First-principles data

r2SCAN+rVV10 predicts that Ca2CdSnTe4 [P4/mmm] has a net magnetic moment of 0.00 μB/formula unit. HSE06 predicts that Li2SiH6 [P-31m] has a net magnetic moment of 0.00 μB/formula unit.